DFT results

Task: estimate the r²SCAN result for Y2RuZn3 (space group R-3m).
Answer: unscreened plasma energy of free electrons 4.58 eV, least unscreened plasma energy over polarisations 3.91 eV, lowest plasmon 14.35 eV, plasmonic quality −ε1/ε2 at 633 nm 0.09, sunlight absorbed by an opaque piece 39 % and daylight through a 10 nm film 24 %

Task: estimate the HSE result for Cs2GeSe3 (space group C2/m, no. 12).
Answer: calculated band gap 2.67 eV

Q: What does r²SCAN+D3(BJ) give for Sb2Se2Te (space group R-3m, no. 166) (+1.5% [11-20]/[0001] shear strain) (remark: without LO-TO splitting)?
A: The highest zone-center phonon is 197 cm⁻¹.

Q: What does SCAN give for ordered TiSi0.5Ge0.5 (space group Pmc21, no. 26) (1/1 superlattice)?
A: The density of states within about 0.4 eV of the Fermi level is 0.384 states/eV per atom.

Q: What does r²SCAN give for Nb2Pd9Zn (space group P4/mmm)?
A: The electrons per atom (filled shells, Nb 4d) is 4.0, the band centre from the Fermi level (filled shells, Nb 4d) is -3.72 eV, the electrons per atom (filled shells, Pd 4d) is 9.3, the band centre from the Fermi level (filled shells, Pd 4d) is -3.68 eV, the electrons per atom (filled shells, Zn 3d) is 10 and the band centre from the Fermi level (filled shells, Zn 3d) is -7.41 eV.

Q: What does r²SCAN give for Y4Zr3O12 (space group P1)?
A: The rms displacement at 298 K (O, a) is 0.075 Å, the rms displacement at 298 K (O, b) is 0.080 Å and the rms displacement at 298 K (O, c) is 0.078 Å.

Task: estimate the r²SCAN result for Sc2RuCd2 (space group I4/mmm).
Answer: density 7.089 g/cm³, mean distance to the nearest neighbour 2.845 Å, lattice constant a 3.270 Å, lattice constant c 18.21 Å and mean distance from the Cd site to its 14 nearest neighbours 3.218 Å

Task: estimate the r²SCAN result for La4B2N5 (space group C2/m).
Answer: unscreened plasma energy of free electrons 1.98 eV, least unscreened plasma energy over polarisations 1.04 eV, lowest plasmon 0.86 eV, interband onset 0.87 eV, width of clear window above plasmon 0.01 eV and sunlight absorbed by an opaque piece 73 %

Task: estimate the r²SCAN+rVV10 result for Zn2In2S5 (space group P63mc).
Answer: spontaneous polarisation 28.1 μC/cm², switching barrier upper bound 45.2 meV/atom, polar well depth upper bound 45.2 meV/atom, ideal switching field upper bound 23.5 MV/cm and non-polar reference's energy above the crystal 45.2 meV/atom

Task: estimate the r²SCAN result for Cs2CeCu3F12 (space group R-3m).
Answer: energy above hull 19 meV/atom, cohesive energy 4.26 eV/atom and density 4.45 g/cm³

Task: estimate the PET-OMAD-S (machine-learned potential) result for PbSnTeSe (space group P21/m).
Answer: volume 29.7 Å³ per atom

Q: What does HSE give for KLiSO4 (space group P31c)?
A: The calculated band gap is 7.27 eV.

Q: What does GGA-PBEsol give for Sr2Mn4PbSi3 (space group Amm2) (on the lattice of Sr2Mn4Si3Ge)?
A: The magnetic moment is 0.75 μB per atom.

Q: What does r²SCAN give for V12Al3Sn (space group Pmmm, no. 47)?
A: The states at the Fermi level is 1.04 per eV per atom.

Task: estimate the r²SCAN result for DyMg7 (space group I4/mmm, no. 139) (remark: 4f moments left out).
Answer: magnetic moment 0.00 μB per atom

Q: What does r²SCAN+rVV10 give for NbP2S6 (space group P1, no. 1) (600 K)?
A: The median speed (heat carriers along the best direction) is 2.3 km/s and the median lifetime (heat carriers along the best direction) is 6.7 ps.

Task: estimate the r²SCAN+rVV10 result for AgPd2Te4 (space group P2/m, no. 10).
Answer: mean Bader charge (Ag) 0.21 e, mean Bader charge (Pd) -0.15 e and mean Bader charge (Te) 0.02 e

Task: estimate the HSE result for interstitial Te in Cd3TeS2 (space group Fdd2).
Answer: transition level above valence band (+2/+1) 0.42 eV and transition level below conduction band (+2/+1) 1.26 eV

Q: What does r²SCAN give for La6AgAl (space group I4/mmm)?
A: The width of hyperbolic range is 0.00 eV and the mean interband ε2 from 800 to 2500 nm is 55.

Task: estimate the r²SCAN+U result for Li6VCl8 (space group Fm-3m, no. 225).
Answer: magnetic moment 0.00 μB per atom

Q: What does r²SCAN give for Cr2Ni9Ge (space group P4/mmm, no. 123)?
A: The magnetisation is 0.48 T and the spin polarisation at Fermi level is 22 %.

Q: What does r²SCAN+rVV10 give for Rb2KLiTe2 (space group Ibam, no. 72)?
A: The energy above hull is 51 meV/atom, the cohesive energy is 2.72 eV/atom, the density is 3.43 g/cm³ and the formation energy with spin-orbit coupling is -1.182 eV/atom.

Q: What does PET-OMat-S (machine-learned potential) give for TiGaSi (space group Cmcm, no. 63) (pressure: 3 GPa)?
A: The lowest optical phonon at the zone centre (negative if imaginary) is 102.9 cm⁻¹.

Task: estimate the GGA-PBEsol result for TaNbSi2P2 (space group P4mm, no. 99).
Answer: formation energy -0.75 eV per atom